Simulation summary

Q: What does r²SCAN give for Cd₃O₂S (No. 9)?
A: The formation energy from the elements is -1.0 eV/atom.

Task: estimate the r²SCAN result for HoMn₁₂ (No. 119).
Answer: interband contribution to ε_2 at 3 eV 15 and interband contribution to ε_2 at 5 eV 8.3

Q: What does r²SCAN give for NaAuF₄ (No. 140) (at 300 K)?
A: The third- to second-order force ratio F_3/F_2 in percent at classical thermal displacements is 19, the percent of heat-carrying phonon scattering due to four-phonon processes is 19 and the 100 × κ_C/(κ_P + κ_C) is 16.

Q: What does r²SCAN give for Li₄Pt (No. 87)?
A: The unscreened intraband plasma energy is 4.92 eV, the unscreened plasma energy (minimum over polarisation directions) is 4.63 eV, the first (lowest) plasmon energy is 7.47 eV, the plasmonic figure of merit −ε′/ε″ at 633 nm is 1.5, the total solar absorptance of an opaque surface is 31 % and the daylight transmittance of a 10 nm film is 48 %.